First-principles data

With PET-MAD-S 1.6 (machine-learned potential), we obtain for TlK4F5 (I4, tetragonal) a volume of the conventional unit cell of 388.8 Å³ and a number of atoms in the cell of 20.